Calculated properties

| crystal | symmetry | experimental value | theory | remark | result |
|---|---|---|---|---|---|
| cubic KCdF3 | Pm-3m, #221 | KCdF3 (Pnma): refractive index 1.46 (at 589 nm) | DFT (r2SCAN) | has imaginary modes | electronic contribution to the dielectric constant 2.20; RI 1.48; birefringence δ 0.000; R (below E_g) 0.038; electronic part of the polarisability (α_el) 5.75 Å³ per formula unit; ω_LO,max 501 cm^-1 |
| Mg2ZnO3 | Cc | - | DFT (r2SCAN) | - | electronic contribution to the dielectric constant 3.21; phonon contribution to the static permittivity 3.26; RI 1.79; birefringence δ 0.008; R (below E_g) 0.081; electronic part of the polarisability (α_el) 7.19 Å³ per formula unit |
| 1T-Li2MnO2 | - | - | r²SCAN+U and HSE06 | - | electronic contribution to the dielectric constant 3.44; phonon contribution to the static permittivity 9.65; RI 1.86; birefringence δ 0.039; R (below E_g) 0.090; electronic part of the polarisability (α_el) 4.91 Å³ per formula unit |
| tetragonal lanthanum molybdenum oxide (La2MoO6) | I41/acd, #142 | - | DFT (r2SCAN) | - | electronic contribution to the dielectric constant 4.21; phonon contribution to the static permittivity 10.7; RI 2.05; birefringence δ 0.019; R (below E_g) 0.119; electronic part of the polarisability (α_el) 16.7 Å³ per formula unit |
| β-Li2SO4 | P21/c | refractive index 1.465 (monoclinic, at 589 nm, 298 K), size of the birefringence 0.01 (at 589 nm) | hybrid DFT (HSE06) | - | electronic contribution to the dielectric constant 2.16; RI 1.47; birefringence δ 0.008; R (below E_g) 0.036; electronic part of the polarisability (α_el) 5.42 Å³ per formula unit |
| tetragonal perovskite SrSnO3 | - | - | hybrid DFT (HSE06) | - | electronic contribution to the dielectric constant 3.79; RI 1.95; birefringence δ 0.017; R (below E_g) 0.103; electronic part of the polarisability (α_el) 7.62 Å³ per formula unit |
| half-Heusler NbRhSn | - | - | hybrid DFT (HSE06) | - | electronic contribution to the dielectric constant 19.7; RI 4.44; birefringence δ 0.000; R (below E_g) 0.400; electronic part of the polarisability (α_el) 12.1 Å³ per formula unit |
| orthorhombic NaFe(SeO3)2 | Pnma, #62 | - | hybrid DFT (HSE06) | - | electronic contribution to the dielectric constant 3.62; RI 1.90; birefringence δ 0.144; R (below E_g) 0.097; electronic part of the polarisability (α_el) 14.9 Å³ per formula unit |